Simulation summary

We ran r2SCAN+rVV10 on Hf26.7Mg8.4Si3.1O49.4N12.4 glass (remark: a learned potential made the glass) and found that its density is 8.035 g/cm³, its Young's modulus is 141.602 GPa, its mean coordination of the cations is 5.659, its mean bond length is 2.077 Å and its formation energy is -3.104 eV/atom.

When Ta3BN [Cmcm] is calculated with DFT (r2SCAN), the density is 15.04 g/cm³, the energy above competing phases is 46 meV/atom, the cohesive energy is 7.90 eV/atom and the states at Fermi level is 0.31 per eV per atom.

We ran rev-vdW-DF2 on ordered SnS1.5Se0.5 [C2/m] and found that its density is 4.687 g/cm³, its mean distance to the nearest neighbour is 2.606 Å, its lattice constant a is 16.14 Å, its lattice constant b is 3.731 Å, its lattice constant c is 12.36 Å and its β of the conventional cell is 128.2 °.

When Ti4Al3Si [P4/mmm] is calculated with DFT (r2SCAN), the density is 4.00 g/cm³, the energy above competing phases is 100 meV/atom, the cohesive energy is 4.74 eV/atom and the states at Fermi level is 0.58 per eV per atom.

When CoTa2O7 [I-4m2] is calculated with DFT (r2SCAN), the density is 7.01 g/cm³, the energy above competing phases is 140 meV/atom, the cohesive energy is 6.41 eV/atom and the states at Fermi level is 0.10 per eV per atom.

We ran DFT (r2SCAN) on SrAl2O(BO3)2 [P312] and found that its density is 2.73 g/cm³, its energy above competing phases is 23 meV/atom and its cohesive energy is 6.50 eV/atom.

When Sm2Te [R-3m] is calculated with hybrid DFT (HSE06), the density is 7.03 g/cm³.

We ran r2SCAN+D3 on Ti2Sb3S4 [P-1] and found that its density is 4.59 g/cm³, its energy above competing phases is 23 meV/atom and its states at Fermi level is 0.27 per eV per atom.

When Hf3PtB4 [P-6m2] is calculated with DFT (r2SCAN), the density is 13.34 g/cm³, the energy above competing phases is 152 meV/atom, the cohesive energy is 7.15 eV/atom and the states at Fermi level is 0.39 per eV per atom.

When BaY2Sc2Ru2Sn [Cmcm] is calculated with r2SCAN+rVV10, the density is 5.92 g/cm³, the energy above competing phases is 48 meV/atom, the cohesive energy is 5.06 eV/atom and the states at Fermi level is 0.49 per eV per atom.

We ran rev-vdW-DF2 on KCuSe2 [P-42_1m] (no spin) and found that its density is 3.81 g/cm³.

When Ca2Ti3O8 [R-3m] is calculated with r2SCAN+rVV10, the density is 3.67 g/cm³, the energy above competing phases is 63 meV/atom and the cohesive energy is 6.65 eV/atom.

We ran DFT (r2SCAN) on NaNiGa2Al4 [P4/mmm] and found that its density is 3.88 g/cm³, its energy above competing phases is 27 meV/atom, its cohesive energy is 3.51 eV/atom and its states at Fermi level is 0.29 per eV per atom.

When ordered Hf2Ni2GaSb0.5As0.5 [C2] is calculated with DFT (r2SCAN), the density is 10.42 g/cm³, the energy above competing phases is 3 meV/atom and the cohesive energy is 5.35 eV/atom.

When Sc3HfRh4SbTe3 [P-42m] is calculated with r2SCAN+rVV10, the density is 8.33 g/cm³, the energy above competing phases is 17 meV/atom and the cohesive energy is 5.54 eV/atom.

When ordered PbMgSnTe1.5Se1.5 [Pc] (2 + 2 superlattice) is calculated with DFT (PBEsol), the density is 6.548 g/cm³, the mean distance to the nearest neighbour is 2.882 Å, the lattice constant a is 10.53 Å, the lattice constant b is 8.496 Å, the lattice constant c is 7.486 Å and the β of the conventional cell is 90.92 °.